First-principles data

Ba3YTe4 in Cmmm, no. 65 | r2SCAN+rVV10 | Te 5p-band center vs. EF (occupied states): -3.51 eV
La2CuAu3Ga4 in P-4m2 | r²SCAN | crystallographic density Dx: 9.91 g/cc
InGa2MoO6 in C2/c | r2SCAN+U and HSE06 | vibrational frequency with the highest IR intensity: 517 cm-1 | integrated IR intensity (strongest peak): 1247 km/mol | total intensity of the IR-active modes: 6369 km/mol | highest longitudinal-optic (LO) polar mode frequency: 757 cm-1
CdInPS in R3m, no. 160 | HSE06+SOC | intrinsic electrical conductivity in the a direction divided by the relaxation time at 900 K: 0.00031 ×10¹⁸ per Ω m s | relaxation-time-normalized electrical conductivity of the undoped crystal parallel to the c axis at 900 K: 0.00025 ×10¹⁸ per Ω m s